Simulation summary

| Crystal | Functional | Interface energy [J/m²] |
|---|---|---|
| Ti2Cu3 on Si(111) | r²SCAN | -0.36 |
| CuGa2 deposited on AlP (001) | r²SCAN | 0.77 |
| NiAs deposited on Ga2AsSb (110) | r²SCAN | 0.415 |
| PdCu3 deposited on 4H-SiC (0001) | r²SCAN | 1.27 |
| VPt2 deposited on CdTe (110) | r²SCAN | 0.99 |
| Be5Au deposited on GaP (110) | r²SCAN | 1.07 |
| HfB2 deposited on GaN (0001) | r²SCAN | -0.33 |
| ScAg4 deposited on 3C-SiC (110) | r²SCAN | 1.85 |
| HfSn deposited on 4H-SiC (000-1) | r²SCAN | 1.36 |
| CoSi deposited on AlP (001) | r²SCAN | 2.01 |
| C49-TiSi2 on CdSe(10-10) | r²SCAN | 0.55 |
| CuAl deposited on Si (111) | r²SCAN | 0.79 |